Simulation summary

r2SCAN meta-GGA predicts that Ca$_{3}$La$_{3}$(BO$_{3}$)$_{5}$ (space group P6$_{3}$mc, hexagonal) has a vib. entropy (50 K) of 23 J/(mol K), a vib. entropy (100 K) of 109 J/(mol K), a vib. entropy (200 K) of 296 J/(mol K), a vib. entropy (298 K) of 452 J/(mol K), a vib. entropy (600 K) of 801 J/(mol K) and a vib. entropy (1000 K) of 1102 J/(mol K).